Computed values

## Cu3Pt2Co2 (space group C2/m, no. 12), biaxially strained by -0.75% in the (001) plane
PBEsol+DMFT results
electronic heat capacity coefficient γ: 114.03 mJ/(mol K²)

## Y6ZnSi2 (space group Immm)
DFT-r2SCAN results
energy above hull: 24 meV/atom
cohesive energy: 4.48 eV/atom
states at Fermi level: 0.54 per eV per atom
unenhanced Sommerfeld coefficient: 11.43 mJ/(mol K²)
density: 4.67 g/cm³

## Sc2Mg2Au3Zn (space group P-4m2)
DFT-r2SCAN results
energy above hull: 2 meV/atom
cohesive energy: 3.57 eV/atom
states at Fermi level: 0.49 per eV per atom
unenhanced Sommerfeld coefficient: 9.28 mJ/(mol K²)
density: 9.09 g/cm³
formation energy with spin-orbit coupling: -0.693 eV/atom

## Mg3Ir2Ga (space group Fd-3m)
DFT-r2SCAN results
energy above hull: 0.0 meV/atom
cohesive energy: 4.19 eV/atom
states at Fermi level: 0.33 per eV per atom
unenhanced Sommerfeld coefficient: 4.74 mJ/(mol K²)
density: 8.68 g/cm³
formation energy with spin-orbit coupling: -0.469 eV/atom